We ran HSE06 on Mg on Zr's site next to Ta on Zr's site in monoclinic ZrO2 (space group P21/c) (remark: the host may rearrange around Mg_Zr–Ta_Zr(+1)) and found that its transition level above valence band (+1/-1) is 1.17 eV and its transition level below conduction band (+1/-1) is 4.04 eV.
When rhombohedral B6TeO12 (space group R-3) is calculated with r2SCAN, the shear modulus is 5 GPa and the Young's modulus is 14 GPa.
When Cd2ZnO3 (space group Imm2) is calculated with r2SCAN + SOC (remark: The undoped crystal's own electrons and holes change the coefficient by 10 μV/K or more up to 10¹⁸ per cm³ at 300 K, up to 10²⁰ at 600 K and up to 10²⁰ at 900 K, and the second set's often at heavier doping and lower temperature too. Those values, of which some even have their sign reversed, hang on the gap, and on giving electrons and holes the same relaxation time. r2SCAN usually makes a gap too narrow. HSE06 gives these bands a gap of 1.25 eV), the undoped Seebeck coefficient with scattering by density of states (300 K) is -274 μV/K, the undoped Seebeck coefficient with scattering by density of states (600 K) is -118 μV/K and the undoped Seebeck coefficient with scattering by density of states (900 K) is -80 μV/K.
We ran r2SCAN+rVV10 on the interface between chromium (110) and Sn-terminated 211 MAX-type zirconium tin carbide (0001) and found that its work of separation is 3.12 J/m², its work of adhesion (at most twice the metal's surface energy) is 3.12 J/m², its contact angle is 90 degrees and its spacing is 2.40 Å.